formula  symmetry  functional  result
double perovskite IrFeSr2O6  C2/m  HSE06 hybrid DFT  highest Fe on-site moment magnitude within atom-centered spheres 4.00 μ_B; highest Ir on-site moment magnitude within atom-centered spheres 0.98 μ_B; highest O on-site moment magnitude within atom-centered spheres 0.22 μ_B
NiLi6Br8  Fm-3m  HSE06 hybrid DFT  highest Ni on-site moment magnitude within atom-centered spheres 1.66 μ_B
Ta2AgSe2S4  C2/m  HSE06 hybrid DFT  highest Ag on-site moment magnitude within atom-centered spheres 0.17 μ_B; highest Se on-site moment magnitude within atom-centered spheres 0.16 μ_B; highest S on-site moment magnitude within atom-centered spheres 0.11 μ_B
NASICON-type MnTi4P6O24  -  HSE06 hybrid DFT  highest Mn on-site moment magnitude within atom-centered spheres 4.38 μ_B
Al2CoF9  C2/m  HSE06 hybrid DFT  highest Co on-site moment magnitude within atom-centered spheres 3.26 μ_B
NbCrBiO6  Cmm2  HSE06 hybrid DFT  highest Cr on-site moment magnitude within atom-centered spheres 2.45 μ_B
Cr4Cu3AgO12  Im-3  HSE06 hybrid DFT  highest Cr on-site moment magnitude within atom-centered spheres 2.13 μ_B; highest O on-site moment magnitude within atom-centered spheres 0.23 μ_B; highest Cu on-site moment magnitude within atom-centered spheres 0.15 μ_B
FeSrTlCl5  C2/c  HSE06 hybrid DFT  highest Fe on-site moment magnitude within atom-centered spheres 3.52 μ_B
CeNaCs2Br6  Fm-3m  HSE06 hybrid DFT  highest Ce on-site moment magnitude within atom-centered spheres 0.99 μ_B
MnCaTeO6  P312  HSE06 hybrid DFT  highest Mn on-site moment magnitude within atom-centered spheres 2.63 μ_B
FeFrF3  C2/m  HSE06 hybrid DFT  highest Fe on-site moment magnitude within atom-centered spheres 3.51 μ_B
Co2Mn3FeP6O24  P1  HSE06 hybrid DFT  highest Fe on-site moment magnitude within atom-centered spheres 4.04 μ_B; highest Mn on-site moment magnitude within atom-centered spheres 3.30 μ_B; highest Co on-site moment magnitude within atom-centered spheres 2.67 μ_B
InMn3Cs2F12  R-3m  HSE06 hybrid DFT  highest Mn on-site moment magnitude within atom-centered spheres 3.95 μ_B
ReKOBr4  C2/m  HSE06 hybrid DFT  highest Re on-site moment magnitude within atom-centered spheres 0.84 μ_B
MoCrBa2O6  I4/mmm  HSE06 hybrid DFT  highest Cr on-site moment magnitude within atom-centered spheres 2.42 μ_B; highest Mo on-site moment magnitude within atom-centered spheres 0.50 μ_B
Rh4Ni3SrO12  Im-3  HSE06 hybrid DFT  highest Ni on-site moment magnitude within atom-centered spheres 1.15 μ_B
Pd3CrSe4  P-43m  HSE06 hybrid DFT  highest Cr on-site moment magnitude within atom-centered spheres 2.17 μ_B; highest Se on-site moment magnitude within atom-centered spheres 0.22 μ_B
ZrInSr2O6  P21/c  HSE06 hybrid DFT  highest O on-site moment magnitude within atom-centered spheres 0.23 μ_B
weberite-type InNiAg2F7  -  HSE06 hybrid DFT  highest Ni on-site moment magnitude within atom-centered spheres 1.75 μ_B
Fe2MnCa3O8  P21  HSE06 hybrid DFT  highest Fe on-site moment magnitude within atom-centered spheres 3.93 μ_B; highest Mn on-site moment magnitude within atom-centered spheres 2.61 μ_B; highest O on-site moment magnitude within atom-centered spheres 0.16 μ_B
C14H10N2O6V  P-1  HSE06 hybrid DFT  highest V on-site moment magnitude within atom-centered spheres 0.69 μ_B; highest O on-site moment magnitude within atom-centered spheres 0.11 μ_B
VSn2Cl6  P21/c  HSE06 hybrid DFT  highest V on-site moment magnitude within atom-centered spheres 2.47 μ_B
MnCd2Cs3F9  P-3m1  HSE06 hybrid DFT  highest Mn on-site moment magnitude within atom-centered spheres 4.30 μ_B
C10H14CuN2O6Se  P-1  HSE06 hybrid DFT  highest Cu on-site moment magnitude within atom-centered spheres 0.74 μ_B